{"formula": "tantalum boride (Ta3B4)", "sg": "Immm", "xc": "r2SCAN", "isochoric heat capacity (50 K) [J/(mol K)]": 16.1, "isochoric heat capacity (100 K) [J/(mol K)]": 49.7, "isochoric heat capacity (200 K) [J/(mol K)]": 92.4, "isochoric heat capacity (298 K) [J/(mol K)]": 122.5, "isochoric heat capacity (600 K) [J/(mol K)]": 157.5, "isochoric heat capacity (1000 K) [J/(mol K)]": 168.0}